DFT results

- Ba4SnS5 (I4, #79): r2SCAN+rVV10 net moment per formula unit 0.00 μB
- Ti3Mo2Si3 (P63/mcm): r2SCAN+rVV10 net moment per formula unit 0.00 μB
- MgZnSi2As4 (I-4): r²SCAN net moment per formula unit 0.00 μB
- Eu(PF6)Cl (R3m): r2SCAN+rVV10 (remark: the magnetic order is undecided) net moment per formula unit 7.00 μB
- CaB2C2 (I4/mcm, #140): r²SCAN net moment per formula unit 0.00 μB
- Cs2SrCeI6 (C2/m, #12): r2SCAN+U (remark: the magnetic order is undecided) net moment per formula unit 2.0 μB
- Cs2Sn3Se7 (C2): r2SCAN+rVV10 net moment per formula unit 0.00 μB
- EuZnSn (Immm): LDA (VWN) (remark: another spin order may be lower) net moment per formula unit 7.02 μB
- MnFe3F10 (C2/m, #12): r2SCAN+U net moment per formula unit 0.00 μB
- Na2CoCl4 (Pnma): r2SCAN+rVV10 (remark: the magnetic order is undecided) net moment per formula unit 0.00 μB
- RuNi5 (Amm2, #38): PBEsol (remark: another spin order may be lower) net moment per formula unit 3.09 μB
- LiVI3 (P63/mmc, #194): PBEsol (remark: not the ground state) net moment per formula unit 2.99 μB